First-principles data

Task: estimate the r²SCAN result for orthorhombic Hf2Ru3Ir3 in Pmmm, #47.
Answer: imaginary dielectric function ε2 (interband only) at 0.5 eV 94, imaginary dielectric function ε2 (interband only) at 0.75 eV 68, imaginary dielectric function ε2 (interband only) at 1 eV 47, imaginary dielectric function ε2 (interband only) at 1.25 eV 38, imaginary dielectric function ε2 (interband only) at 1.5 eV 26 and imaginary dielectric function ε2 (interband only) at 2 eV 22

Q: What does the study of a defect (r2SCAN, against HSE06's band edges) give for the Cr(Bi) defect in cubic Bi3Al5O12 in Ia-3d, #230?
A: The defect formation energy E_f (EF at midgap, most favorable chemical potentials) is 1.64 eV and the defect formation energy E_f (most stable site, EF at mid-gap, growth conditions favoring the defect) is 1.64 eV.

Q: What does r2SCAN + SOC give for monoclinic RbScTi2O6 in C2/c, #15?
A: The band gap Eg including spin-orbit coupling (r2SCAN) is 3.73 eV.

Q: What does r2SCAN+U give for triclinic MgMo2O2(PO4)2 in P-1, #2 (at 300 K)?
A: The cubic anharmonic force as a percentage of the harmonic force at classical thermal displacements is 13, the percent of heat-carrying phonon scattering due to four-phonon processes is 14 and the percent of lattice heat conduction due to interband phonon tunneling is 6.